Calculated properties

At the DFT (r2SCAN) level, Cs5KBi2 [P-6m2] shows a unit-cell volume (8 atoms) of 451.8 Å³.
According to PET-OMAD-S (machine-learned potential), monoclinic CaMgCdSb₂ [Cm, no. 8] has a unit-cell volume of 276.7 Å³ and a number of formula units Z of 2.
At the DFT (PBEsol) level, orthorhombic LaCu₄Al [Cmmm, no. 65] shows a conventional cell volume of 190.3 Å³ and a number of atoms in the cell of 12.
According to PET-MAD-S 1.6 (machine-learned potential), InAlPBi [R3m] has a cell volume V (hexagonal axes, Z = 3) of 341.7 Å³ and a volume per atom of 28.47 Å³.
At the DFT (PBEsol) level, trigonal Pb₂GeS₃ [P3̄m1, no. 164] shows a conventional cell volume (6 atoms) of 139.9 Å³ and a volume per atom of 23.31 Å³.
According to DFT (r2SCAN), cubic MoTc [Pm3̄m, no. 221] has a volume of the conventional unit cell of 29.98 Å³, a number of atoms in the cell of 2 and a volume per atom of 14.99 Å³.
At the DFT (PBEsol) level, monoclinic ZrTi₂V₆ [C2/m, no. 12] shows a unit cell volume of 263.5 Å³, a number of atoms in the cell of 18 and a volume per atom of 14.64 Å³.
At the DFT (r2SCAN) level, monoclinic LiAg₂PuO₄ [P2/m, no. 10] shows a volume of the conventional unit cell of 114.9 Å³, a number of formula units Z of 1 and a volume per atom of 14.36 Å³.
At the PET-OMAD-S (machine-learned potential) level, skutterudite LaRu₄P₁₂ shows a volume of the conventional unit cell (Z = 2) of 518.7 Å³.
According to DFT (r2SCAN), MgCo16Ru47 [Cm] has a cell volume V (Z = 2) of 1640 Å³.
According to MACE-MPA-0 (machine-learned potential), HfSeCl2 [R3m] has a unit cell volume (hexagonal axes, Z = 3) of 252.2 Å³.
According to DFT (PBEsol), orthorhombic LaPtSi₃ [Fmm2, no. 42] has a cell volume V (20 atoms) of 359.5 Å³.
According to r²SCAN+rVV10, Tl3InCl4 [P4mm] has a cell volume (8 atoms) of 220.4 Å³.
At the DFT (r2SCAN) level, Y3Ir [Cmcm] shows a unit-cell volume (16 atoms) of 437.0 Å³.
At the PET-MAD-S 1.6 (machine-learned potential) level, Cd8S6TeSe [Pm] shows a cell volume V of 429.8 Å³, a number of atoms in the cell of 16 and a volume per atom of 26.86 Å³.
According to DFT (PBE), rutile vanadium dioxide [P4₂/mnm, no. 136] has a unit-cell volume of 59.72 Å³, a number of formula units Z of 2 and a volume per atom of 9.954 Å³.
At the PET-OMat-S (machine-learned potential) level, LaNiCuSi [P63mc] shows a volume of the conventional unit cell (8 atoms) of 145.6 Å³.
According to DFT (r2SCAN), CaIrSi [P4/nmm] has a cell volume V (Z = 2) of 118.0 Å³ and a volume per atom of 19.67 Å³.
According to PBEsol+D3(BJ)-ATM, cubic SrGeH₆ [Fm3̄m, no. 225] has a conventional cell volume of 507.0 Å³ and a number of formula units Z of 4.
At the rigid-ion Morse (force field) level, orthorhombic Al₂O₃ (alumina) [Cmc2₁, no. 36] shows a conventional cell volume of 237.6 Å³, a number of formula units Z of 4 and a volume per atom of 11.88 Å³.
According to DFT (r2SCAN), 1T-lithium vanadium disulfide has a unit cell volume (4 atoms) of 63.04 Å³.
According to DFT (r2SCAN), orthorhombic CoAuSn₈ [C222, no. 21] has a cell volume (20 atoms) of 472.2 Å³.
According to sX-LDA, monoclinic GaNF [C2/m, no. 12] has a cell volume of 215.7 Å³ and a number of atoms in the cell of 12.
According to vdW-DF2, MgGa2Se3Te [P1] has a unit cell volume of 211.6 Å³, a number of atoms in the cell of 7 and a volume per atom of 30.23 Å³.
At the r²SCAN+rVV10 level, orthorhombic Cu₃SF [Amm2, no. 38] shows a unit-cell volume of 163.1 Å³, a number of formula units Z of 2 and a volume per atom of 16.31 Å³.
At the PET-OMat-S (machine-learned potential) level, tetragonal Mn₃CuAs₂ [P4mm, no. 99] shows a unit-cell volume of 83.57 Å³, a number of atoms in the cell of 6 and a volume per atom of 13.93 Å³.
At the DFT (PBE) level, tetragonal CdBe₃Te₄ [I4̄2m, no. 121] shows a volume of the unit cell of 410.1 Å³ and a number of formula units Z of 2.
According to DFT (PBEsol), tetragonal NiSi₂ (nickel disilicide) [P4/mmm, no. 123] has a cell volume of 38.82 Å³ and a number of formula units Z of 1.
According to PET-OMat-S (machine-learned potential), zinc-blende SnC [F-43m] has a conventional cell volume (Z = 4) of 131.3 Å³.
At the SevenNet-l3i5 (machine-learned potential) level, trigonal SrCd₂P₂ [P3̄m1, no. 164] shows a volume of the conventional unit cell (5 atoms) of 122.0 Å³.
According to DFT (LDA), hexagonal In (indium) [P6₃/mmc, no. 194] has a unit cell volume of 49.66 Å³ and a number of atoms in the cell of 2.
According to hybrid DFT (HSE06), tetragonal Cr₃WSb₈ [P422, no. 89] has a unit-cell volume (12 atoms) of 263.1 Å³.